First-principles data

r²SCAN+rVV10 run on PbHBr [P4/nmm] finished: volume of the unit cell = 125.5 Å³, number of formula units Z = 2, volume per atom = 20.91 Å³